When 1T-HfTe2 (at 300 K) is calculated with r2SCAN+rVV10, the frequency at 50% cumulative lattice thermal conductivity is 37 cm^-1 and the frequency at 90% cumulative lattice thermal conductivity is 103 cm^-1.

When CaGeSeO6 in P-31c (at 300 K) is calculated with r²SCAN, the frequency at 50% cumulative lattice thermal conductivity is 95 cm^-1 and the frequency at 90% cumulative lattice thermal conductivity is 203 cm^-1.

When Gd3FeO6 in Cmc21 (at 600 K) is calculated with r2SCAN+U, the frequency at 50% cumulative lattice thermal conductivity is 51 cm^-1 and the frequency at 90% cumulative lattice thermal conductivity is 149 cm^-1.

We ran r²SCAN on Ca3PtO6 in R-3 (at 600 K) and found that its frequency at 50% cumulative lattice thermal conductivity is 57 cm^-1 and its frequency at 90% cumulative lattice thermal conductivity is 144 cm^-1.

We ran r2SCAN+rVV10 on AlSiAsS in P3m1 (at 300 K) and found that its frequency at 50% cumulative lattice thermal conductivity is 71 cm^-1 and its frequency at 90% cumulative lattice thermal conductivity is 135 cm^-1.

When C15 TiCo2 in Fd-3m (at 300 K) is calculated with r²SCAN, the frequency at 50% cumulative lattice thermal conductivity is 119 cm^-1 and the frequency at 90% cumulative lattice thermal conductivity is 208 cm^-1.

When AgMgP2O7 in C2 (at 600 K) is calculated with r²SCAN, the frequency at 50% cumulative lattice thermal conductivity is 76 cm^-1 and the frequency at 90% cumulative lattice thermal conductivity is 320 cm^-1.

When ScZrMoO6 in P42nm (at 300 K) is calculated with r2SCAN+U, the frequency at 50% cumulative lattice thermal conductivity is 84 cm^-1 and the frequency at 90% cumulative lattice thermal conductivity is 228 cm^-1.

We ran r2SCAN+rVV10 on TiSb3S8 in R-3m (at 600 K) and found that its frequency at 50% cumulative lattice thermal conductivity is 37 cm^-1 and its frequency at 90% cumulative lattice thermal conductivity is 107 cm^-1.

We ran r²SCAN on TlAgZnF6 in P-31c (at 300 K) and found that its frequency at 50% cumulative lattice thermal conductivity is 30 cm^-1 and its frequency at 90% cumulative lattice thermal conductivity is 169 cm^-1.

When FeSc2SnO6 in P1 (at 600 K) is calculated with r2SCAN+U, the frequency at 50% cumulative lattice thermal conductivity is 70 cm^-1 and the frequency at 90% cumulative lattice thermal conductivity is 197 cm^-1.

We ran r²SCAN on RbGd2CuS4 in Cmcm (at 600 K) and found that its frequency at 50% cumulative lattice thermal conductivity is 43 cm^-1 and its frequency at 90% cumulative lattice thermal conductivity is 92 cm^-1.